Calculated properties

We ran r²SCAN+rVV10 shifted to the HSE06 gap on C22H28N4O6 (P-1) and found that its refractive index at long wavelengths is 1.70, its electronic permittivity is 2.88, its refractive index at 589 nm is 1.73, its birefringence at long wavelengths is 0.257, its birefringence at 589 nm is 0.281 and its Abbe number is 33.